In$_{2}$YCaTe$_{4}$ (space group No. 10) | r2SCAN+rVV10 | nearest neighbours (Y–Te): 3.08 Å | nearest neighbours (Ca–Te): 3.17 Å | nearest neighbours (In–Te): 3.19 Å
Ta6Zn7 (space group R-3m) | DFT-r2SCAN | nearest neighbours (Zn–Zn): 2.47 Å | nearest neighbours (Ta–Ta): 2.49 Å | nearest neighbours (Ta–Zn): 2.80 Å